Simulation summary

## magnesium manganese vanadium selenide MgMnVSe₃ (P3m1, trigonal)
r²SCAN+rVV10 results
volume of the conventional unit cell (Z = 1): 117.1 Å³
volume per atom: 19.52 Å³

## cubic WSnO₄
r²SCAN results
unit cell volume: 398.5 Å³
number of atoms in the cell: 24

## intermetallic LuMg₂ (I4/mmm, tetragonal)
r²SCAN results
cell volume V: 147.7 Å³
number of atoms in the cell: 6
volume per atom: 24.62 Å³

## Sc₆SiSe₅ (C2/m, monoclinic)
r²SCAN results
unit-cell volume: 492.4 Å³
number of formula units Z: 2